First-principles data

Formula	Symmetry	Method	Hole density of states mass [m_e]	Effective density of valence states at 300 K [per cm³]	Distance to the next valence band [eV]
YS₂H₂I	P2₁/m	r²SCAN+rVV10	2.6	1e+20	0.00
MoTe₄Br	P1̄	r²SCAN+rVV10	1.7	5.6e+19	0.26